With r2SCAN, we obtain for tetragonal CaSi$_2$ in I4$_1$/amd, no. 141 a spectral width of the indefinite-permittivity range of 0.00 eV and an interband ε$_2$ averaged over 800–2500 nm of 35.
Calculations on triclinic BaSn$_2$VCl$_8$ in P-1, no. 2 with r2SCAN+U+rVV10 yield a theoretical smallest direct gap of 2.48 eV and a theoretical band gap including spin-orbit coupling of 2.43 eV.
With r2SCAN, we obtain for orthorhombic ZnTi$_2$O$_2$(PO$_4$)$_2$ in Fdd2, no. 43 an energy above the convex hull of 82 meV/atom, a cohesive energy of 5.69 eV atom⁻¹ and a mass per unit volume of 3.58 g cm⁻³.
Calculations on mobile holes (h⁺) in hexagonal LaAuSb in P6$_3$/mmc, no. 194 with r2SCAN+SOC (remark: The undoped crystal's own electrons and holes change the coefficient by 10 μV/K or more up to 10²⁰ per cm³ at 300 K, up to 10²⁰ at 600 K and up to 10²⁰ at 900 K, and the second set's often at heavier doping and lower temperature too. Those values, of which some even have their sign reversed, hang on the overlap, and on giving electrons and holes the same relaxation time. r2SCAN can close a real gap) yield a Seebeck coefficient (1e+21 cm⁻³ doping, 600 K) of 39 μV/K.
With HSE06, we obtain for monoclinic K$_2$Cd$_2$Te$_2$Se in C2/m, no. 12 a theoretical smallest direct gap of 2.27 eV, a theoretical band gap including spin-orbit coupling of 2.05 eV and a theoretical spin-orbit-corrected direct band-gap energy of 2.05 eV.
Calculations on rhombohedral Sc$_2$Cu$_7$ in R-3m, no. 166 with r2SCAN yield a 450 nm reflectance of 46 %, a 550 nm reflectance of 55 %, a 633 nm reflectance of 59 % and a 650 nm reflectance of 61 %.
With r2SCAN, we obtain for orthorhombic LaNiZn in Pnma, no. 62 a spectral width of the indefinite-permittivity range of 0.00 eV and an interband ε$_2$ averaged over 800–2500 nm of 40.
With mBEEF, we obtain for hexagonal MnNi$_5$ in P-62m, no. 189 (biaxial ε$_∥$ = -2.25%, (0001) plane) a magnetic moment of 1.14 μB per atom.
With r2SCAN+rVV10, we obtain for triclinic Pr(NO$_3$)$_3$·6H$_2$O in P-1, no. 2 an average atomic basin volume of nitrogen from Bader analysis of 5.7 Å^3, an average atomic basin volume of hydrogen from Bader analysis of 1.8 Å^3, an average atomic basin volume of praseodymium from Bader analysis of 16.1 Å^3 and an average atomic basin volume of oxygen from Bader analysis of 16.1 Å^3.
Calculations on monoclinic Ba$_2$SrCa$_2$Ge$_2$N$_6$ in C2/m, no. 12 with r2SCAN yield a volume of 17.7 Å³ per atom.
With r2SCAN, we obtain for Gd3AlCrS7 in P1 a F$_{vib}$(50 K) of 38 meV/atom, a F$_{vib}$(100 K) of 35 meV/atom, a F$_{vib}$(200 K) of 18 meV/atom, a F$_{vib}$(298 K) of -9 meV/atom, a F$_{vib}$(600 K) of -132 meV/atom and a F$_{vib}$(1000 K) of -354 meV/atom.
Calculations on N on O's site in SrBi6O4(PO4)4 in P-1 (site 2i at 0.32 0.91 0.9) with r2SCAN with HSE06 band edges (remark: further charges may be stable) yield a N$_{unpaired}$ (q = +3) of 2 and a N$_{unpaired}$ (q = -1) of 0.00.
Calculations on mobile electrons in hexagonal CaAuAs in P6$_3$/mmc, no. 194 with r2SCAN+SOC (remark: The undoped crystal's own electrons and holes change the coefficient by 10 μV/K or more up to 10²⁰ per cm³ at 300 K, up to 10²⁰ at 600 K and up to 10²⁰ at 900 K, and the second set's often at heavier doping and lower temperature too. Those values, of which some even have their sign reversed, hang on the overlap, and on giving electrons and holes the same relaxation time. r2SCAN can close a real gap) yield a Seebeck coefficient (1e+18 cm⁻³ doping, 300 K) of 29 μV/K, a Seebeck coefficient (1e+19 cm⁻³ doping, 300 K) of 28 μV/K, a Seebeck coefficient (1e+20 cm⁻³ doping, 300 K) of -29 μV/K and a Seebeck coefficient (1e+21 cm⁻³ doping, 300 K) of -31 μV/K.
With r2SCAN, we obtain for Y2CSe in R-3m a 11 component of the elastic stiffness tensor in Voigt notation of 200 GPa, a 12 component of the elastic stiffness tensor in Voigt notation of 56.3 GPa, a 13 component of the elastic stiffness tensor in Voigt notation of 54.2 GPa, a 33 component of the elastic stiffness tensor in Voigt notation of 200 GPa, a 44 component of the elastic stiffness tensor in Voigt notation of 76.9 GPa and a 14 component of the elastic stiffness tensor in Voigt notation of 12.4 GPa.
Calculations on Pr on Cu's site in CuMgVO4 in Cmcm with r2SCAN with HSE06 band edges (remark: further charges may be stable; 4f levels left out) yield a (+/2+) defect level above the top of the valence band of 1.24 eV, a (+/2+) defect level below the bottom of the conduction band of 1.40 eV, a (0/+) defect level above the top of the valence band of 1.83 eV and a donor ionization energy (0/+) of 0.81 eV.
With r2SCAN+rVV10, we obtain for monoclinic RbLiAg$_2$Te$_2$ in C2/m, no. 12 a volume of 28.0 Å³ per atom.